DFT results

crystal & symmetry & theory & fraction of hole scattering due to polar phonons in the pure crystal at 600 K [%] & ratio of the maximum p-type power factor along the best axis to the worst-axis power factor at the same carrier concentration (AMSET, 600 K) & p-type PF_max (AMSET, best axis, 600 K) [μW/(cm K²)] & AMSET electrical conductivity at 600 K for a hole concentration of 10¹⁹ cm⁻³ [S/cm] & AMSET carrier mobility at a p-type doping level of 10¹⁹ cm⁻³ and T = 600 K [cm²/Vs] \\
\hline
NiAs-type MgTe & P63/mmc & AMSET without the carriers' screening of phonons (r2SCAN's bands fitted to HSE06's, with spin-orbit coupling) & 96 & 1.5 & 11.3 & 16 & 10 \\